DFT results

Rh$_3$Al$_4$ in R-3m, (10-11) slab, 10.7 Å thick layer; hybrid DFT (HSE06) (remark: doubtful: it includes the strain energy of another functional's geometry); surface energy: 1.94 J/m²
BaHfSi3O9 in P-6c2, (11-20)-oriented surface; DFT (r2SCAN); surface energy: 1.50 J/m²
AgBi$_3$O$_4$Br$_2$ in Amm2, (110) slab, 7.8 Å thick layer; vdW-DF2 (remark: doubtful: it includes the strain energy of another functional's geometry); surface energy: 0.58 J/m²
realgar (tetraarsenic tetrasulfide), (110) slab; r2SCAN+rVV10; surface energy: 0.19 J/m²
double perovskite lanthanum zinc titanate, (010) slab, terminated by O over O and La; DFT (r2SCAN); surface energy: 1.16 J/m²
ThHg2 in P63/mmc, (20-23) surface; r2SCAN+rVV10 (remark: perhaps lowered by a distortion); surface energy: 1.30 J/m²
half-Heusler TiNiSn in F-43m, (110) surface, no spin; DFT (r2SCAN); surface energy: 2.03 J/m²
Pa$_3$C in Immm, (012) slab; r2SCAN+rVV10; surface energy: 1.81 J/m²
MgNb2Si2 in P4/mbm, (201) surface; DFT (r2SCAN); surface energy: 1.99 J/m²
Fe$_4$Al$_3$Si in P4/mmm, (110) slab; DFT (r2SCAN); surface energy: 1.82 J/m²
AlGe8Sb in Imm2, (010) surface; r2SCAN+rVV10 (remark: may be polar); surface energy: 1.00 J/m²
YAgSe$_2$ in P-3m1, (11-20) slab, 4.0 Å thick layer; DFT-PBEsol; surface energy: 0.45 J/m²